DFT results

scandium rhodium phosphide (Sc₄Rh₇P₆) (space group Im3̄m, cubic) was studied in r2SCAN meta-GGA, where its energy above the convex hull equals 47 meV per atom, its cohesive energy per atom equals 5.57 eV/atom, its electronic DOS g(E_F) equals 0.40 per eV per atom, its bare electronic specific heat coefficient γ equals 16.1 mJ/(mol K²) and its density equals 7.24 g/cm^3.
Within r2SCAN meta-GGA, rubidium thallium indium oxide (Rb₃TlIn₂O₆) (space group C2/m, monoclinic) is found to have a vibrational entropy at 50 K of 35 J/(mol K), a vibrational entropy at 100 K of 108 J/(mol K), a vibrational entropy at 200 K of 238 J/(mol K), a vibrational entropy at 298 K of 336 J/(mol K), a vibrational entropy at 600 K of 530 J/(mol K) and a vibrational entropy at 1000 K of 679 J/(mol K).
Within r²SCAN with the coupling to phonons, VSi2 (space group Fddd) (spin-orbit: if heavy) is found to have a γ (r2SCAN, with SOC correction if any) of 4.00 mJ/(mol K²). Experimentally, VSi2 (P6222) has a Sommerfeld coefficient of 6.06 mJ/(mol K²) (low-temperature specific heat).
MnFe3Si4 (space group R3) (+1.6% biaxial strain in the (0001) plane) was studied in PBEsol+DMFT, where its Sommerfeld coefficient γ equals 31.056 mJ/(mol K²).
Within harmonic phonons (r²SCAN+U+rVV10, with PBEsol+U's Born charges), AlWO2Cl4 (space group C2/m) is found to have a first phononic bandgap edge ratio f_upper/f_lower from r2SCAN+U (1 when there is no gap) of 1.1, a r2SCAN+U ZPE of 54.5 meV per atom, a r2SCAN+U vibrational entropy S_vib at 298 K of 196.8 J/(mol K) and a harmonic lattice specific heat at T = 298 K at the r²SCAN+U level of 165.6 J/(mol K).
Rh₃Ni intermetallic (space group Pm3̄m, cubic) was studied in PBEsol+DMFT, where its Sommerfeld coefficient γ equals 31.960 mJ/(mol K²).
Within PBEsol+DMFT, the (112̄0) facet of CoAg₂Al₂ intermetallic (space group R3m, rhombohedral) (film thickness 4.2 Å) is found to have a Sommerfeld coefficient γ of 57.20 mJ/(mol K²).
TaNF₂ (space group P2₁/c, monoclinic) was studied in PET-MAD, harmonic, on a structure that the potential relaxed and DFT didn't, where its MLIP ratio of the top to the bottom of the first phonon gap (1 if gapless) equals 1.08, its ZPE (MLIP) equals 65.3 meV per atom and its harmonic lattice entropy at 298 K from ML force field phonons equals 86.0 J/(mol K).
Co4CuIn5 (space group P4/mmm) was studied in PBEsol+DMFT, where its Sommerfeld coefficient γ equals 31.74 mJ/(mol K²).
palladium indium oxide (Pd₂In₂O₇) (space group Fd3̄m, cubic) was studied in r2SCAN meta-GGA, where its C_v(50 K) equals 26 J/(mol K), its C_v(100 K) equals 76 J/(mol K), its C_v(200 K) equals 156 J/(mol K), its C_v(298 K) equals 202 J/(mol K), its C_v(600 K) equals 252 J/(mol K) and its C_v(1000 K) equals 266 J/(mol K).
Within r2SCAN meta-GGA, zirconium molybdenum silicide (ZrMoSi) (space group Pnma, orthorhombic) is found to have an energy above the convex hull of 0.0 meV per atom, a cohesive energy per atom of 6.09 eV/atom, an electronic DOS g(E_F) of 0.42 per eV per atom, a bare electronic specific heat coefficient γ of 2.94 mJ/(mol K²) and a density of 7.07 g/cm^3.
Within r2SCAN meta-GGA, Ca₂RuSbO₆ (space group P2₁/c, monoclinic) is found to have a vibrational entropy at 50 K of 8 J/(mol K), a vibrational entropy at 100 K of 39 J/(mol K), a vibrational entropy at 200 K of 118 J/(mol K), a vibrational entropy at 298 K of 188 J/(mol K), a vibrational entropy at 600 K of 340 J/(mol K) and a vibrational entropy at 1000 K of 462 J/(mol K).